DFT results

Task: estimate the DFT-PBEsol result for tetragonal Sc2GaN3 [I4/mmm, No. 139] (uniaxial strain ∥ [001]: -1.5%).
Answer: cell parameter a 3.135 Å, c lattice constant 12.94 Å, crystal density 5.266 g/cm³, nearest-neighbor distance averaged over all atoms 2.118 Å, shortest Sc–neighbor distance in the first coordination shell 2.115 Å and longest center-to-vertex distance in the Sc coordination polyhedron 2.234 Å

Q: What does DFT-HSE06 give for LuBiO4 [I-4m2]?
A: The magnetic moment per atom is 0.00 Bohr magnetons per atom.

Task: estimate the r2SCAN+U+rVV10 result for monoclinic MgMn3AsCl5 [P2_1/m, No. 11].
Answer: cell volume per atom 21.9 A^3/atom

Task: estimate the r2SCAN+rVV10 result for KFe2Se2 [C2/m].
Answer: cell volume per atom 20.9 A^3/atom